Formula	Symmetry	Theory	Result
Ti2VNi12Al	P-6m2	r²SCAN	mean Bader charge (Ti) 1.46 e; mean Bader charge (V) 1.18 e; mean Bader charge (Ni) -0.51 e; mean Bader charge (Al) 2.01 e
Eu2Cu6P5	I4/mmm	r²SCAN	mean Bader charge (Eu) 1.36 e; mean Bader charge (Cu) 0.23 e; mean Bader charge (P) -0.83 e